Compound, Space group, System, Functional, Isomer shift against InSb (Sb) [mm/s], Quadrupole coupling (Sb) [mm/s], Field gradient Vzz (Sb) [×10²¹ V/m²], Field gradient's asymmetry (Sb)
trigonal CaCu₂Sb₂Sr, "P3̄m1, trigonal", recoil-free γ-ray resonance absorption by antimony-121, r2SCAN meta-GGA, 2.04, 2.44, -5.55, 0.00
Rb2Sc2Sb2S, I4/mmm, 121Sb Mössbauer spectrum, r²SCAN+rVV10, 0.92, 1.31, -2.98, 0.00
rhombohedral AgBi₂S₆Sb, "R3, rhombohedral", recoil-free γ-ray resonance absorption by antimony-121, r²SCAN+rVV10, 2.28, 0.08, -0.193, 0.00
Lu3Au3Sb4, I-43d, 121Sb Mössbauer spectrum, r2SCAN meta-GGA, 0.42, 9.49, -21.6, 0.00